DFT results

In3S4 [Fd-3m], In 3d, reference: indium, in space group 139
functional: r²SCAN
binding energy with respect to E_F: 444.59 eV
BE shift: 0.69 eV
initial-state contribution to the binding energy shift: 0.96 eV
final-state relaxation component of ΔBE: -0.28 eV

Sc5Ge3 [P63/mcm], Sc 2p, reference: scandium, in space group 194
functional: r²SCAN
binding energy with respect to E_F: 398.58 eV
BE shift: 0.28 eV
initial-state contribution to the binding energy shift: 0.18 eV
final-state relaxation component of ΔBE: 0.09 eV

Pd3Ag2As2 [C2/m], Ag 3d core level, reference: silver, in space group 225
functional: r²SCAN
binding energy with respect to E_F: 368.06 eV
BE shift: -0.24 eV
initial-state contribution to the binding energy shift: -0.42 eV
final-state relaxation component of ΔBE: 0.17 eV

Ag6Au12Sb [R-3], Au 4f, reference: gold, in space group 225
functional: r²SCAN
binding energy with respect to E_F: 83.78 eV
BE shift: -0.22 eV
initial-state contribution to the binding energy shift: -0.36 eV
final-state relaxation component of ΔBE: 0.14 eV

RuAl6 [Cmcm], Ru 3d5/2
functional: HSE
binding energy with respect to E_F: 278.40 eV

AuAl [Pnma], Au 4f7/2 core level
functional: HSE
binding energy with respect to E_F: 84.53 eV

Hg4TeSeS2 [I-42m], Hg 4f, reference: mercury, in space group 166
functional: r²SCAN
binding energy with respect to E_F: 99.52 eV
BE shift: -0.38 eV
initial-state contribution to the binding energy shift: -0.71 eV
final-state relaxation component of ΔBE: 0.33 eV

B20 PtAl [P213], Al 2p core level, reference: aluminium, in space group 225
functional: r²SCAN
binding energy with respect to E_F: 72.91 eV
BE shift: 0.21 eV
initial-state contribution to the binding energy shift: -0.33 eV
final-state relaxation component of ΔBE: 0.54 eV

KHg2-type SrAl2, Sr 3d, reference: strontium, in space group 225
functional: r²SCAN
binding energy with respect to E_F: 133.28 eV
BE shift: -0.92 eV
initial-state contribution to the binding energy shift: -1.02 eV
final-state relaxation component of ΔBE: 0.10 eV

L12 Cu3Al, Al 2p, reference: aluminium, in space group 225
functional: r²SCAN
binding energy with respect to E_F: 72.51 eV
BE shift: -0.19 eV
initial-state contribution to the binding energy shift: -0.39 eV
final-state relaxation component of ΔBE: 0.20 eV

MoTe2 [P21/m], Te 3d core level, reference: NiTe2, in space group 164
functional: r²SCAN
binding energy with respect to E_F: 572.52 eV
BE shift: -0.10 eV
initial-state contribution to the binding energy shift: -0.51 eV
final-state relaxation component of ΔBE: 0.41 eV

stannite-type Cu2HgSnS4, S 2p, reference: 2H-TaS2, in space group 194
functional: r²SCAN
binding energy with respect to E_F: 161.93 eV
BE shift: 1.12 eV
initial-state contribution to the binding energy shift: 1.13 eV
final-state relaxation component of ΔBE: -0.01 eV

Ta5N6 [P63/mcm], Ta 4f, reference: tantalum, in space group 229
functional: r²SCAN
binding energy with respect to E_F: 24.07 eV
BE shift: 2.47 eV
initial-state contribution to the binding energy shift: 2.36 eV
final-state relaxation component of ΔBE: 0.10 eV

In4SbAs3 [P-43m], As 3d core level, reference: arsenic, in space group 166
functional: r²SCAN
binding energy with respect to E_F: 40.19 eV
BE shift: -1.51 eV
initial-state contribution to the binding energy shift: -1.45 eV
final-state relaxation component of ΔBE: -0.06 eV

Ag3SbSe4 [I-42m], Ag 3d, reference: silver, in space group 225
functional: r²SCAN
binding energy with respect to E_F: 367.47 eV
BE shift: -0.83 eV
initial-state contribution to the binding energy shift: -1.32 eV
final-state relaxation component of ΔBE: 0.48 eV

CrB4 [Immm], B 1s core level
functional: HSE
binding energy with respect to E_F: 187.68 eV